First-principles data

| compound | space group | system | method | remark | result |
|---|---|---|---|---|---|
| Y3PbC | Pm-3m | Sb substituting for Pb, 1 in 8 | DFT-LDA | doubtful: it includes the strain energy of another functional's geometry | substitution energy E_sub -0.34 eV |
| ML MoSi₂N₄/ruthenium aluminide (110) interface | - | - | r2SCAN+rVV10 | - | rigid work of separation 0.415 J m⁻²; interface distance d 3.32 Å; contact work function 4.88 eV; vacuum level shift on adding the 2D layer -0.761 eV |
| C₁₄H₁₂CdN₄O₅S₂ | C2/c | - | r2SCAN+rVV10 | - | m*_DOS,h 14 m_0; effective density of states in the valence band at 300 K 1.3e+21 per cm³; splitting of the top two valence bands 0.00 eV |
| GaNbO4 | C2/m | interstitial Ga | r2SCAN with HSE06 band edges | further charges may be stable | PL FWHM (300 K, hole capture, initial charge -1) 0.48 eV |